Crystal	Case	Functional	Remark	Result
amorphous SiNO (atomic ratio Si:N:O = 40:40:20)	fluorine substituting for oxygen	hybrid DFT (HSE06)	this method failed its lab check in oxides; a learned potential made the glass; the carrier often lies away from the defect	standard deviation of the (0/-1) charge transition level above the VBM across sites 0.78 eV; standard deviation of the (+1/-1) charge transition level above the VBM across sites 0.54 eV
amorphous AlO (atomic ratio Al:O = 40:60)	hafnium substituting for aluminum	hybrid DFT (HSE06)	this method failed its lab check; a learned potential made the glass	standard deviation of the (+1/0) charge transition level above the VBM across sites 0.30 eV; standard deviation of the (0/-1) charge transition level above the VBM across sites 0.55 eV; standard deviation of the (+1/-1) charge transition level above the VBM across sites 0.34 eV
amorphous ZrO (atomic ratio Zr:O = 33.3:66.7)	interstitial lithium	hybrid DFT (HSE06)	this method failed its lab check; a learned potential made the glass; the carrier often lies away from the defect	standard deviation of the (+1/0) charge transition level above the VBM across sites 0.13 eV
amorphous ScO (atomic ratio Sc:O = 40:60)	vacancy on the oxygen site	hybrid DFT (HSE06)	this method failed its lab check; a learned potential made the glass	standard deviation of the (+2/+1) charge transition level above the VBM across sites 0.29 eV; standard deviation of the (+1/0) charge transition level above the VBM across sites 0.22 eV; standard deviation of the (0/-1) charge transition level above the VBM across sites 0.22 eV; standard deviation of the (-1/-2) charge transition level above the VBM across sites 0.14 eV; standard deviation of the (+2/0) charge transition level above the VBM across sites 0.15 eV; standard deviation of the (0/-2) charge transition level above the VBM across sites 0.09 eV
amorphous ZnSnO (atomic ratio Zn:Sn:O = 20:20:60)	vacancy on the tin site	hybrid DFT (HSE06)	this method failed its lab check; a learned potential made the glass	standard deviation of the (-2/-3) charge transition level above the VBM across sites 0.30 eV; standard deviation of the (-3/-4) charge transition level above the VBM across sites 0.34 eV; standard deviation of the (-2/-4) charge transition level above the VBM across sites 0.23 eV
amorphous ZrAlO (atomic ratio Zr:Al:O = 18.2:18.2:63.6)	interstitial carbon	hybrid DFT (HSE06)	this method failed its lab check; a learned potential made the glass	standard deviation of the (+1/-2) charge transition level above the VBM across sites 0.22 eV; standard deviation of the (+2/-4) charge transition level above the VBM across sites 0.21 eV
amorphous ZrSiO (atomic ratio Zr:Si:O = 16.7:16.7:66.7)	interstitial chlorine	hybrid DFT (HSE06)	this method failed its lab check; a learned potential made the glass	standard deviation of the (+1/0) charge transition level above the VBM across sites 0.25 eV; standard deviation of the (0/-1) charge transition level above the VBM across sites 0.29 eV; standard deviation of the (+1/-1) charge transition level above the VBM across sites 0.17 eV
amorphous SrTiO3	Eu on Sr's site	hybrid DFT (HSE06)	this method failed its lab check; a learned potential made the glass	standard deviation of the (+1/0) charge transition level above the VBM across sites 0.14 eV